Calculated properties

Within r²SCAN, Ta4NiAl (space group P4/mcc) is found to have a volume of the unit cell of 196.2 Å³ and a number of atoms in the cell of 12.

AsGa₄In₂NP₄ (space group P1) was studied in LDA, where its volume of the unit cell equals 240.5 Å³, its number of formula units Z equals 1 and its volume per atom equals 20.04 Å³.

Within r²SCAN+rVV10, GeNb2Se4 (space group P21/c) is found to have a volume of the unit cell (28 atoms) of 619.4 Å³.

Ba₄I₅Sn (space group C2/m) was studied in r²SCAN+rVV10, where its volume of the unit cell equals 1680 Å³ and its number of formula units Z equals 4.

Cd2Zn2S3Se (space group R3m) was studied in r²SCAN+D4, where its volume of the unit cell (hexagonal axes, 24 atoms) equals 550.9 Å³.

Within r²SCAN, BeKP (space group P6₃/mmc) is found to have a volume of the unit cell of 124.7 Å³ and a number of atoms in the cell of 6.

zinc pyroarsenate (Zn₂As₂O₇) (space group Fd-3m) was studied in HSE, where its volume of the unit cell (Z = 8) equals 844.8 Å³ and its volume per atom equals 9.600 Å³.

B₅GaN₃P₃ (space group P3m1) was studied in rev-vdW-DF2, where its volume of the unit cell (12 atoms) equals 162.2 Å³.

Within r²SCAN+D4, Bi₂I₂OS (space group P-4m2) is found to have a volume of the unit cell of 165.8 Å³ and a number of atoms in the cell of 6.

Within PET-OMat-S (machine-learned potential), GaN₈Sc₇ (space group R-3m) is found to have a volume of the unit cell (hexagonal axes) of 543.1 Å³, a number of formula units Z of 3 and a volume per atom of 11.31 Å³.

Ca₃InSb₃ (space group Cm) was studied in BEEF-vdW, where its volume of the unit cell (Z = 4) equals 907.5 Å³ and its volume per atom equals 32.41 Å³.

LiRh₃Sn₅ (space group Pbcm) was studied in r²SCAN, where its volume of the unit cell (Z = 4) equals 684.4 Å³.